Simulation summary

crystal	space group	method	result
Ni2CuZn4	I4/mmm	DFT (r2SCAN)	per-atom electron population of the occupied Ni(3d) states 9.1; normalized first moment of the occupied Ni 3d projected density of states about E_F -1.90 eV; per-atom electron population of the occupied Cu(3d) states 9.8; normalized first moment of the occupied Cu 3d projected density of states about E_F -3.67 eV; per-atom electron population of the occupied Zn(3d) states 10; normalized first moment of the occupied Zn 3d projected density of states about E_F -7.53 eV
brownmillerite Ca2Cr2O5	-	r²SCAN+U	per-atom electron population of the occupied Cr(3d) states 4.1; centre of gravity of the occupied Cr 3d states with respect to the top of the valence band -2.90 eV; per-atom electron population of the occupied O(2p) states 5.2; centre of gravity of the occupied O 2p states with respect to the top of the valence band -3.87 eV
monoclinic Ce2Ac3UN6	C2/m, #12	DFT (r2SCAN)	per-atom electron population of the occupied N(2p) states 3.8; normalized first moment of the occupied N 2p projected density of states about E_F -2.96 eV
cubic LaRhZn4	F-43m, #216	DFT (r2SCAN)	per-atom electron population of the occupied La(5d) states 3.1; centre of gravity of the occupied La 5d states with respect to the top of the valence band -2.89 eV; per-atom electron population of the occupied La(4f) states 0.2; centre of gravity of the occupied La 4f states with respect to the top of the valence band -2.09 eV; per-atom electron population of the occupied Rh(4d) states 8.5; centre of gravity of the occupied Rh 4d states with respect to the top of the valence band -2.15 eV
monoclinic Cs3U2O6(AsO4)	C2/c, #15	DFT (r2SCAN)	per-atom electron population of the occupied As(4s) states 0.6; centre of gravity of the occupied As 4s states with respect to the top of the valence band -8.36 eV; per-atom electron population of the occupied As(4p) states 1.2; centre of gravity of the occupied As 4p states with respect to the top of the valence band -4.83 eV; per-atom electron population of the occupied O(2p) states 4.7; centre of gravity of the occupied O 2p states with respect to the top of the valence band -2.13 eV
tetragonal MnNi8	I4/mmm, #139	DFT (r2SCAN)	per-atom electron population of the occupied Mn(3d) states 5.7; normalized first moment of the occupied Mn 3d projected density of states about E_F -2.58 eV; per-atom electron population of the occupied Ni(3d) states 8.8; normalized first moment of the occupied Ni 3d projected density of states about E_F -2.23 eV
K2Mo3As3	P-6m2	r²SCAN+rVV10	per-atom electron population of the occupied K(3p) states 6.0; normalized first moment of the occupied K 3p projected density of states about E_F -14.64 eV; per-atom electron population of the occupied Mo(4d) states 5.2; normalized first moment of the occupied Mo 4d projected density of states about E_F -2.25 eV; per-atom electron population of the occupied As(4s) states 1.7; normalized first moment of the occupied As 4s projected density of states about E_F -10.62 eV
monoclinic YNi4	C2/m, #12	DFT (r2SCAN)	per-atom electron population of the occupied Y(4d) states 2.3; normalized first moment of the occupied Y 4d projected density of states about E_F -2.72 eV; per-atom electron population of the occupied Ni(3d) states 8.9; normalized first moment of the occupied Ni 3d projected density of states about E_F -1.89 eV
monoclinic bismuth tribromide (BiBr3)	C2/m, #12	r²SCAN+rVV10	per-atom electron population of the occupied Bi(6s) states 2.0; centre of gravity of the occupied Bi 6s states with respect to the top of the valence band -9.33 eV; per-atom electron population of the occupied Bi(6p) states 2.0; per-atom electron population of the occupied Br(4p) states 5.3; centre of gravity of the occupied Br 4p states with respect to the top of the valence band -1.53 eV
rhombohedral BaSn2P2	R-3m, #166	r²SCAN+rVV10	per-atom electron population of the occupied Ba(5p) states 6.0; normalized first moment of the occupied Ba 5p projected density of states about E_F -14.26 eV; per-atom electron population of the occupied Sn(5s) states 1.6; normalized first moment of the occupied Sn 5s projected density of states about E_F -7.13 eV; per-atom electron population of the occupied Sn(5p) states 2.2; per-atom electron population of the occupied P(3p) states 4.1
monoclinic CaEuAl3O7	P21, #4	DFT (r2SCAN)	per-atom electron population of the occupied Eu(5d) states 1.1; centre of gravity of the occupied Eu 5d states with respect to the top of the valence band -2.43 eV; per-atom electron population of the occupied Eu(4f) states 6.2; centre of gravity of the occupied Eu 4f states with respect to the top of the valence band -0.79 eV; per-atom electron population of the occupied Al(3p) states 0.7; centre of gravity of the occupied Al 3p states with respect to the top of the valence band -3.10 eV
triclinic C5H16ClN2O4PPd	P-1, #2	r²SCAN+rVV10	per-atom electron population of the occupied N(2p) states 3.8; centre of gravity of the occupied N 2p states with respect to the top of the valence band -6.25 eV; per-atom electron population of the occupied H(1s) states 0.6; centre of gravity of the occupied H 1s states with respect to the top of the valence band -5.79 eV; per-atom electron population of the occupied Pd(4d) states 8.7; centre of gravity of the occupied Pd 4d states with respect to the top of the valence band -1.77 eV
monoclinic CsY(SeO3)Cl2	P21/c, #14	r²SCAN+rVV10	per-atom electron population of the occupied Cl(3p) states 5.6; centre of gravity of the occupied Cl 3p states with respect to the top of the valence band -0.58 eV; per-atom electron population of the occupied O(2p) states 4.9; centre of gravity of the occupied O 2p states with respect to the top of the valence band -2.38 eV
triclinic C17H13N3O	P-1, #2	r²SCAN+rVV10	per-atom electron population of the occupied C(2p) states 2.7; centre of gravity of the occupied C 2p states with respect to the top of the valence band -5.13 eV; per-atom electron population of the occupied H(1s) states 0.7; centre of gravity of the occupied H 1s states with respect to the top of the valence band -5.77 eV; per-atom electron population of the occupied O(2p) states 4.6; centre of gravity of the occupied O 2p states with respect to the top of the valence band -3.58 eV
orthorhombic Sr2AgGa3	Fmmm, #69	DFT (r2SCAN)	per-atom electron population of the occupied Ag(4d) states 9.8; normalized first moment of the occupied Ag 4d projected density of states about E_F -4.95 eV; per-atom electron population of the occupied Ga(4s) states 1.3; normalized first moment of the occupied Ga 4s projected density of states about E_F -6.22 eV; per-atom electron population of the occupied Ga(4p) states 2.7; normalized first moment of the occupied Ga 4p projected density of states about E_F -1.95 eV
orthorhombic YScCr2B8	Pmc21, #26	DFT (r2SCAN)	per-atom electron population of the occupied B(2p) states 2.5; normalized first moment of the occupied B 2p projected density of states about E_F -4.56 eV
trigonal YRhPt2Ge2	P-3m1, #164	DFT (r2SCAN)	per-atom electron population of the occupied Y(4d) states 2.0; normalized first moment of the occupied Y 4d projected density of states about E_F -2.83 eV; per-atom electron population of the occupied Rh(4d) states 8.4; normalized first moment of the occupied Rh 4d projected density of states about E_F -2.42 eV; per-atom electron population of the occupied Pt(5d) states 8.9; normalized first moment of the occupied Pt 5d projected density of states about E_F -4.15 eV
monoclinic V2Co4Ni3	C2/m, #12	DFT (r2SCAN)	per-atom electron population of the occupied V(3d) states 4.0; normalized first moment of the occupied V 3d projected density of states about E_F -2.47 eV; per-atom electron population of the occupied Co(3d) states 7.8; normalized first moment of the occupied Co 3d projected density of states about E_F -2.69 eV; per-atom electron population of the occupied Ni(3d) states 8.8; normalized first moment of the occupied Ni 3d projected density of states about E_F -2.41 eV
Ba2AlTiTe5	Cmc21	r²SCAN+rVV10	per-atom electron population of the occupied Ba(5p) states 6.0; centre of gravity of the occupied Ba 5p states with respect to the top of the valence band -13.49 eV; per-atom electron population of the occupied Al(3p) states 1.9; per-atom electron population of the occupied Ti(3d) states 2.7; centre of gravity of the occupied Ti 3d states with respect to the top of the valence band -1.56 eV; per-atom electron population of the occupied Te(5s) states 1.8
tetragonal BaNiIrP2	I-4m2, #119	DFT (r2SCAN)	per-atom electron population of the occupied Ba(5p) states 6.0; normalized first moment of the occupied Ba 5p projected density of states about E_F -14.04 eV; per-atom electron population of the occupied Ni(3d) states 8.9; normalized first moment of the occupied Ni 3d projected density of states about E_F -2.52 eV; per-atom electron population of the occupied Ir(5d) states 8.0; normalized first moment of the occupied Ir 5d projected density of states about E_F -4.14 eV
scheelite-type holmium chromate	-	r²SCAN+U	per-atom electron population of the occupied Ho(5d) states 1.1; centre of gravity of the occupied Ho 5d states with respect to the top of the valence band -4.46 eV; per-atom electron population of the occupied Cr(3d) states 3.9; centre of gravity of the occupied Cr 3d states with respect to the top of the valence band -4.61 eV; per-atom electron population of the occupied O(2p) states 4.8; centre of gravity of the occupied O 2p states with respect to the top of the valence band -3.72 eV
monoclinic Ba2Ta2O7	C2/m, #12	DFT (r2SCAN)	per-atom electron population of the occupied Ba(5p) states 6.0; centre of gravity of the occupied Ba 5p states with respect to the top of the valence band -9.66 eV; per-atom electron population of the occupied Ta(5d) states 2.5; centre of gravity of the occupied Ta 5d states with respect to the top of the valence band -2.46 eV; per-atom electron population of the occupied O(2p) states 5.0; centre of gravity of the occupied O 2p states with respect to the top of the valence band -1.44 eV
triclinic C22H34CoN2O20Zn	P-1, #2	r²SCAN+U+rVV10	per-atom electron population of the occupied N(2p) states 3.7; centre of gravity of the occupied N 2p states with respect to the top of the valence band -7.35 eV; per-atom electron population of the occupied H(1s) states 0.5; centre of gravity of the occupied H 1s states with respect to the top of the valence band -6.43 eV; per-atom electron population of the occupied Zn(3d) states 10; centre of gravity of the occupied Zn 3d states with respect to the top of the valence band -3.81 eV
orthorhombic SnTeO4	Pnc2, #30	DFT (r2SCAN)	per-atom electron population of the occupied Sn(5s) states 0.7; centre of gravity of the occupied Sn 5s states with respect to the top of the valence band -7.23 eV; per-atom electron population of the occupied Sn(5p) states 0.9; centre of gravity of the occupied Sn 5p states with respect to the top of the valence band -4.74 eV; per-atom electron population of the occupied Te(5s) states 1.5; centre of gravity of the occupied Te 5s states with respect to the top of the valence band -8.56 eV
triclinic C13H8BrClFNO	P-1, #2	r²SCAN+rVV10	per-atom electron population of the occupied C(2p) states 2.6; centre of gravity of the occupied C 2p states with respect to the top of the valence band -5.19 eV; per-atom electron population of the occupied H(1s) states 0.6; centre of gravity of the occupied H 1s states with respect to the top of the valence band -6.34 eV; per-atom electron population of the occupied O(2p) states 4.6; centre of gravity of the occupied O 2p states with respect to the top of the valence band -4.98 eV
Sc3NiRh2Ga3	P-62m	DFT (r2SCAN)	per-atom electron population of the occupied Ga(4s) states 1.2; normalized first moment of the occupied Ga 4s projected density of states about E_F -6.66 eV; per-atom electron population of the occupied Ga(4p) states 2.4; normalized first moment of the occupied Ga 4p projected density of states about E_F -2.93 eV
Pb2Sn3Se6	C2/m	r²SCAN+rVV10	per-atom electron population of the occupied Pb(6s) states 1.9; normalized first moment of the occupied Pb 6s projected density of states about E_F -7.83 eV; per-atom electron population of the occupied Pb(6p) states 1.7; per-atom electron population of the occupied Sn(5s) states 1.7; normalized first moment of the occupied Sn 5s projected density of states about E_F -6.33 eV; per-atom electron population of the occupied Sn(5p) states 1.8
YPd9Sn2	P4/mmm	DFT (r2SCAN)	per-atom electron population of the occupied Sn(5p) states 2.3; normalized first moment of the occupied Sn 5p projected density of states about E_F -4.36 eV
monoclinic Cs2LiF3	C2/m, #12	DFT (r2SCAN)	per-atom electron population of the occupied Cs(5p) states 5.9; centre of gravity of the occupied Cs 5p states with respect to the top of the valence band -5.18 eV; per-atom electron population of the occupied F(2p) states 5.9; centre of gravity of the occupied F 2p states with respect to the top of the valence band -0.59 eV
orthorhombic Sc3Ag4Si4	Immm, #71	DFT (r2SCAN)	per-atom electron population of the occupied Sc(3d) states 1.9; normalized first moment of the occupied Sc 3d projected density of states about E_F -2.06 eV; per-atom electron population of the occupied Ag(4d) states 9.7; normalized first moment of the occupied Ag 4d projected density of states about E_F -5.94 eV; per-atom electron population of the occupied Si(3p) states 3.4; normalized first moment of the occupied Si 3p projected density of states about E_F -3.29 eV
cubic Ba2RhSbO6	Fm-3m, #225	DFT (r2SCAN)	per-atom electron population of the occupied Ba(5p) states 5.9; normalized first moment of the occupied Ba 5p projected density of states about E_F -11.21 eV; per-atom electron population of the occupied Rh(4d) states 7.3; normalized first moment of the occupied Rh 4d projected density of states about E_F -2.40 eV; per-atom electron population of the occupied Sb(5s) states 0.6; normalized first moment of the occupied Sb 5s projected density of states about E_F -9.30 eV
monoclinic La4ZnSe2S	P2/m, #10	r²SCAN+rVV10	per-atom electron population of the occupied La(5d) states 2.2; normalized first moment of the occupied La 5d projected density of states about E_F -2.39 eV; per-atom electron population of the occupied La(4f) states 0.2; normalized first moment of the occupied La 4f projected density of states about E_F -2.26 eV; per-atom electron population of the occupied Zn(3d) states 9.9; normalized first moment of the occupied Zn 3d projected density of states about E_F -7.17 eV